Compound & Space group & System & experimental value & Theory & Remark & Result \\
\hline
BaNi4As2 & Cmmm & - & - & r2SCAN & - & electrons per atom (filled shells, Ba 5p) 6.0; band centre from the Fermi level (filled shells, Ba 5p) -14.11 eV; electrons per atom (filled shells, Ni 3d) 8.9; band centre from the Fermi level (filled shells, Ni 3d) -2.01 eV; electrons per atom (filled shells, As 4s) 1.7; band centre from the Fermi level (filled shells, As 4s) -11.67 eV \\
Sc5Ni6Al & Immm & - & - & r2SCAN & - & formation energy -0.5 eV/atom \\
orthorhombic HfZr₂FeCu₂Al₃ & Amm2 & - & - & r2SCAN & - & plasma frequency 1.83 eV; rms Fermi velocity 1.65 ×10⁵ m/s; resistivity times mean free path 26.8 ×10⁻¹⁶ Ω m²; lowest plasma frequency 1.58 eV; highest plasma frequency 1.97 eV; resistivity times mean free path along best axis 21.7 ×10⁻¹⁶ Ω m² \\
hexagonal Zr₂TiAl₃ & P6₃/mmc & - & - & PET-MAD-S 1.6 (machine-learned potential) & - & volume 18 Å³/atom \\
tetragonal MgNiPdF₆ & P4₂nm & - & - & r²SCAN+U & - & electron effective mass 10.00 m_e \\
monoclinic Ag(O₂)₂F & C2/m & - & - & r²SCAN+rVV10 & - & field gradient Vzz (F) 17.0 ×10²¹ V/m²; field gradient's asymmetry (F) 0.01 \\
orthorhombic PaVO₄ & Cmmm & - & - & r²SCAN shifted to the HSE06 gap & - & refractive index at 589 nm (along a) 2.20; refractive index at 589 nm (along b) 2.22; refractive index at 589 nm (along c) 2.20 \\
triclinic Na₃Sr₃La₃O₂F₁₆ & P1 & middle one of the dopant pairs & - & MS1 & - & net spin moment of the cell 2 μB; largest spin moment on one atom 0.732 μB \\
tetragonal Pt₄CoAl₅ & P4/mmm & strained +1.5% in shear between [001] and [100] & - & v2-sregTM & - & magnetic moment 0.1 μB/atom \\
orthorhombic Cu₂ZnSnSe₂S₂ & Pmn2₁ & - & - & HSE06 & - & calculated band gap 1.1 eV \\
rhombohedral MnSiN₂ & R3̄m & - & - & PBEsol+SOC & not the ground state & density of states within about 0.4 eV of the Fermi level 0.440 states/eV per atom; largest spin moment on one atom 2.616 μB; largest orbital moment on one atom, in size 0.014 μB \\
orthorhombic Ba₂Si₅N₈ & Pmn2₁ & lithium at an interstitial site & - & a hydrogen-like model (on r²SCAN's band mass) & a hydrogen-like estimate & defect's donor level, below the conduction-band bottom 0.19 eV; defect's deepest level, from the nearer band edge 0.19 eV \\
KNaZn2Sb2 & P-3m1 & - & - & PBEsol & without LO-TO splitting & highest zone-center phonon 214 cm-1 \\
orthorhombic La₄FeSb₂S₁₀ & Pbcm & at the r2SCAN geometry & La4FeSb2S10 (phase not stated): optical gap = 1.0 eV & r²SCAN0 & - & calculated band gap 2.9 eV \\
hexagonal U₃Ru₄Al₁₂ & P6₃/mmc & - & - & r2SCAN & - & electrons per atom (filled shells, Al 3p) 2.0; band centre from the Fermi level (filled shells, Al 3p) -3.44 eV \\
rhombohedral NaNbO₃ & R3c & - & - & r²SCAN shifted to the HSE06 gap & - & refractive index at long wavelengths 2.12; electronic permittivity 4.51; refractive index at 589 nm 2.19; birefringence at long wavelengths 0.089; birefringence at 589 nm 0.099; Abbe number 23 \\
C20H28Ag2N4O10S2 & P-1 & - & - & r²SCAN+rVV10 shifted to the HSE06 gap & - & onset of direct absorption at 1 per μm 4.11 eV; calculated onset above band gap 0.44 eV; onset of direct absorption at 10 per μm 4.99 eV; direct absorption at 589 nm 0.00 per μm; efficiency of an ideal solar cell 0.5 μm thick by direct absorption 0.0 % \\
monoclinic TaVO₄ & P2₁/c & - & - & r²SCAN+U & - & energy above hull 8 meV/atom; density 7.35 g/cm³; formation energy with spin-orbit coupling -2.949 eV/atom \\
cubic In₃Sn & Fm3̄m & Mössbauer signal from 119Sn nuclei & - & r2SCAN & - & isomer shift against CaSnO3 or SnO2 (Sn) 2.83 mm/s; quadrupole splitting (Sn) 0.00 mm/s \\
pyrope (Mg₃Al₂Si₃O₁₂) & - & - & - & r2SCAN & - & electrons per atom (filled shells, Al 3p) 0.7; band centre from the valence band top (filled shells, Al 3p) -4.44 eV; electrons per atom (filled shells, Si 3p) 0.9; band centre from the valence band top (filled shells, Si 3p) -4.27 eV; electrons per atom (filled shells, O 2p) 5.2; band centre from the valence band top (filled shells, O 2p) -2.58 eV \\
monoclinic C₂₃H₁₃NO₂ & P2₁/m & - & - & r²SCAN+rVV10 & - & nearest neighbours (C–H) 1.08 Å; nearest neighbours (C–O) 1.21 Å; nearest neighbours (C–N) 1.32 Å; nearest neighbours (C–C) 1.37 Å \\
YAu on ZnSe(001) & - & - & - & r²SCAN with HSE06 band edges & this method failed its lab check & electron barrier -0.21 eV; hole barrier 2.50 eV \\
monoclinic Pb₂Zn₂Se₃Te & C2 & - & - & HSE06 & - & calculated band gap 1.4 eV \\
AlB2 & P6/mmm & - & - & r²SCAN+D3(BJ)-ATM & - & volume 8 Å³/atom \\